Formula & Space group & System & Theory & Result & experiment \\
\hline
Ba2Ag2Br & R-3m & - & r²SCAN+rVV10 & colour CIELAB (L*) 73; colour CIELAB (a*) -2; colour CIELAB (b*) 12; colour CIELAB (C*) 13 & - \\
Al2BiSbO8 & Cmmm & (010) surface, 9.8 Å film & LDA & surface ionization energy 7.65 eV & - \\
Ti$_{10}$O$_{19}$ & C2/m, no. 12 & - & r²SCAN & energy of formation -3.29 eV/atom & Ti10O19 (phase not stated): formation enthalpy = -8967.7 kJ/mol (298 K) \\
orthorhombic GeSe(100)/C-type Lu$_2$Si$_2$O$_7$(010) heterostructure & - & - & r²SCAN+rVV10 with HSE06 band edges & valence offset (film less substrate) 2.90 eV; conduction offset (film less substrate) -2.49 eV & - \\
InZr$_2$N MAX phase & - & +2% (11$\bar{2}$0) biaxial strain & GGA-PBEsol & lowest optical phonon at the zone centre (negative if imaginary) 61.15 cm⁻¹ & - \\
Al$_2$NiGeO$_6$ & R3, no. 146 & calculated at 300 K & r²SCAN+U & lattice thermal conductivity (a) 20 W/(m K); lattice thermal conductivity (b) 20 W/(m K); lattice thermal conductivity (c) 21 W/(m K) & - \\
K(NH3)2NH2 & C2221 & - & r²SCAN+rVV10 and r²SCAN & largest shear thickness coupling k2 0.6 %; largest clamped film e31f 0.08 C/m²; largest harvesting figure 0.14 GPa & - \\
BaSrNi2P2 & P-3m1 & - & r²SCAN & quadrupole coupling size (Sr) 37.7 MHz; highest NQR line (Sr) 6.28 MHz; field gradient Vzz (P) -1.28 ×10²¹ V/m²; field gradient's asymmetry (P) 0.00 & - \\
C$_8$H$_7$CuIN$_3$ & P$\bar{1}$, no. 2 & - & r²SCAN+rVV10 & shear modulus 5.8 GPa; Young's modulus 15.3 GPa; Poisson ratio 0.33; density 2.51 g/cm³; hydrostatic bulk modulus 15.1 GPa; universal anisotropy index 2.6 & - \\
AlSc$_4$Ge$_7$ & I$\bar{4}$m2, no. 119 & - & r²SCAN & elastic constant (C11) 179 GPa; elastic constant (C12) 65.9 GPa; elastic constant (C13) 48.0 GPa; elastic constant (C33) 114 GPa; elastic constant (C44) 61.1 GPa; elastic constant (C66) 88.6 GPa & - \\
LiNb0.25Ta0.75O3 & R3c & random alloy & r²SCAN & energy of formation -2.91 eV/atom & - \\
Ta2CrFe3 & R-3m & - & r²SCAN & bulk modulus 199 GPa & - \\
BaYSi4N7 & P63mc & - & r²SCAN+rVV10 & bulk modulus 186 GPa & - \\
Ga$_3$Na$_4$Ge$_3$O$_{12}$I sodalite & - & calculated at 300 K & r²SCAN & frequency below which heat is carried (50%) 33 cm-1; frequency below which heat is carried (90%) 120 cm-1 & - \\
Fe(BC4N4)2·2H2O & I-42d & - & HSE06 & calculated least direct gap 3.58 eV & - \\
hexagonal InGaO3 & P63/mmc & - & r²SCAN & energy of formation -1.97 eV/atom & - \\